Simulation summary

Mg3Si4O10F2 (space group Cc)
functional: HSE06
calculated direct band gap: 7.47 eV

SrHg2Br6 (space group C2/m)
functional: r2SCAN+rVV10
mdh*: 0.98 mₑ
valence-band effective DOS at 300 K: 2.4e+19 cm⁻³
VB1–VB2 splitting: 0.27 eV

CsScP2S7 (space group C2)
functional: r2SCAN+rVV10
stiffness matrix element C46: -2.0 GPa

Ga2Al2As2O9 (space group Pbam), F on O's site, site 2c at 0 0.5 0
functional: HSE06
(1+/1-) thermodynamic transition level above the valence band edge: 3.88 eV
(1+/1-) thermodynamic transition level below the conduction band edge: 1.12 eV